Simulation summary

We ran r2SCAN+rVV10 on a-B$_{0.45}$Zn$_{0.22}$Al$_{0.17}$Ca$_{0.16}$O$_{1.31}$ (remark: a learned potential made the glass) and found that its high-frequency dielectric constant ε$_∞$ is 2.72 and its static dielectric constant is 7.84.
We ran r2SCAN+rVV10 on a-Si$_{0.65}$Al$_{0.3}$B$_{0.05}$O$_x$N$_y$ (N/(N+O) = 0.56) (remark: a learned potential made the glass) and found that its high-frequency dielectric constant ε$_∞$ is 3.43 and its static dielectric constant is 7.71.
We ran r2SCAN+rVV10 on amorphous Sn56In44 oxide (remark: a learned potential made the glass) and found that its high-frequency dielectric constant ε$_∞$ is 4.37 and its static dielectric constant is 15.2.
We ran r2SCAN+rVV10 on a-Hf$_{0.88}$Si$_{0.12}$O$_x$N$_y$ (N/(N+O) = 0.5) (remark: a learned potential made the glass) and found that its high-frequency dielectric constant ε$_∞$ is 5.80 and its static dielectric constant is 24.4.
We ran r2SCAN+rVV10 on amorphous Si63Mg37 oxide (remark: a learned potential made the glass) and found that its high-frequency dielectric constant ε$_∞$ is 2.43 and its static dielectric constant is 5.81.
We ran r2SCAN+rVV10 on amorphous Zn38Ga35In27 oxide (remark: a learned potential made the glass) and found that its high-frequency dielectric constant ε$_∞$ is 4.01 and its static dielectric constant is 12.6.
We ran r2SCAN+rVV10 on amorphous Sb50Se25Te25 (remark: a learned potential made the glass) and found that its high-frequency dielectric constant ε$_∞$ is 17.2 and its static dielectric constant is 59.9.
We ran r2SCAN+rVV10 on a-Si$_{0.6}$B$_{0.22}$Al$_{0.18}$O$_x$N$_y$ (N/(N+O) = 0.41) (remark: a learned potential made the glass) and found that its high-frequency dielectric constant ε$_∞$ is 2.93 and its static dielectric constant is 5.90.
When a-Ge$_7$S$_{50}$Sb$_{35}$Se$_8$ is calculated with r2SCAN+rVV10 (remark: a learned potential made the glass), the high-frequency dielectric constant ε$_∞$ is 7.83 and the static dielectric constant is 20.4.
When a-SiO$_x$N$_y$ (N/(N+O) = 0.56) is calculated with r2SCAN+rVV10 (remark: a learned potential made the glass), the high-frequency dielectric constant ε$_∞$ is 3.34 and the static dielectric constant is 7.00.
When a-Al$_{0.58}$La$_{0.42}$O$_x$N$_y$ (N/(N+O) = 0.47) is calculated with r2SCAN+rVV10 (remark: a learned potential made the glass), the high-frequency dielectric constant ε$_∞$ is 4.52 and the static dielectric constant is 19.0.
When amorphous Sb59Te23Se18 is calculated with r2SCAN+rVV10 (remark: a learned potential made the glass), the high-frequency dielectric constant ε$_∞$ is 23.1 and the static dielectric constant is 54.7.
We ran r2SCAN+rVV10 on a-Y$_{0.39}$Hf$_{0.31}$Zr$_{0.3}$O$_x$N$_y$ (N/(N+O) = 0.29) (remark: a learned potential made the glass) and found that its high-frequency dielectric constant ε$_∞$ is 5.12 and its static dielectric constant is 23.4.
We ran r2SCAN+rVV10 on amorphous Si92Ge8 oxide (remark: a learned potential made the glass; the cells have voids) and found that its high-frequency dielectric constant ε$_∞$ is 2.18 and its static dielectric constant is 3.95.
We ran r2SCAN+rVV10 on a-Ga$_{0.47}$In$_{0.29}$Sn$_{0.24}$O$_{1.62}$ (remark: a learned potential made the glass) and found that its high-frequency dielectric constant ε$_∞$ is 4.06 and its static dielectric constant is 15.4.
We ran r2SCAN+rVV10 on a-As$_{41}$Ge$_{18}$Te$_{41}$ (remark: a learned potential made the glass) and found that its high-frequency dielectric constant ε$_∞$ is 15.5 and its static dielectric constant is 21.9.